Simulation summary

With DFT-r2SCAN, we obtain for TiTaNbO4N2 (space group P-1) a unit-cell volume (36 atoms) of 373.3 Å³.
Calculations on B-Ta2O5 (space group C2/c) with r²SCAN+rVV10 yield a unit-cell volume of 330.7 Å³ and a number of atoms in the cell of 28.